DFT (r2SCAN) run on Pd6 Sb1 Zr1 (space group P4/mmm, #123) finished: reflectivity at 450 nm = 59 %, reflectivity at 550 nm = 58 %, reflectivity at 633 nm = 54 %, reflectivity at 650 nm = 54 %
DFT (r2SCAN) run on BaMgRu2O8 (space group P-3) finished: valence-band separation Ev1 − Ev2 within the VBM spin channel = 0.00 eV
r²SCAN+rVV10 run on protactinium tetrabromide (space group I4₁/amd, #141) finished: C11 = 102 GPa, C12 = 14.7 GPa, C13 = 19.0 GPa, C33 = 40.5 GPa, C44 = 15.0 GPa, C66 = 12.9 GPa
DFT (r2SCAN) run on Ru7B3 (space group P63mc) finished: pressure coefficient of the highest-frequency mode = 2.8 cm-1/GPa, Grueneisen coefficient of the highest-lying vibrational mode = 1.36, γ_min for phonon modes with ω ≥ 50 cm-1 = 1.2, incompressibility = 312 GPa
r²SCAN+rVV10 run on C₆H₈Cl₂N₂O₂Zn (space group Pc, #7) finished: C44 = 3.3 GPa, C55 = 16.6 GPa, C66 = 6.7 GPa, C15 = -6.4 GPa, C25 = 0.9 GPa, C35 = -8.9 GPa
r²SCAN and r²SCAN+rVV10 run on As2 Sr2 Zn1 (space group Ibam, #72) finished: static dielectric constant = 17.7
DFT (r2SCAN) run on Cu1 In3 P2 S2 (space group P4̄m2, #115) finished: S-site Vzz = 6.16 ×10²¹ V/m², asymmetry parameter η of the S EFG tensor = 0.90, magnitude of the S quadrupole coupling constant = 10.3 MHz, highest pure quadrupole resonance frequency of sulfur = 5.83 MHz
DFT (r2SCAN) run on HfZr2As2 (space group P4/mbm) finished: volume-normalized absorption cross section of a small nanosphere in water (400–700 nm) = 15 μm²/μm³, volume-normalized absorption cross section of a small nanosphere in water (700–1350 nm) = 5.3 μm²/μm³
r²SCAN+rVV10 run on Cu3TaTe4 (space group P-43m) finished: density of states effective mass for electrons = 2.3 mₑ, CB effective density of states at 300 K = 9e+19 cm⁻³, energy offset of the second conduction band from the first = 0.37 eV, effective mass of a hole (m*h) = 0.56 mₑ, density-of-states mass md* for holes = 1.2 mₑ, effective density of states at the valence band edge at 300 K = 3.3e+19 cm⁻³
DFT (r2SCAN) run on In1 La1 Mg1 Sr1 (space group P4mm, #99) finished: In-site Vzz = -5.73 ×10²¹ V/m², asymmetry parameter η of the In EFG tensor = 0.00, magnitude of the In quadrupole coupling constant = 107 MHz, highest pure quadrupole resonance frequency of indium = 17.8 MHz
DFT (r2SCAN) run on Be5 Co1 Ni3 (space group P3̄1m, #162) finished: B0 = 186 GPa
rev-vdW-DF2 run on lead telluride (space group Cmcm, #63) finished: hole eff. mass (directional harmonic avg.) = 0.173 mₑ [observed: PbTe (halite, Fm-3m): hole mass 0.14 m_e (density-of-states)]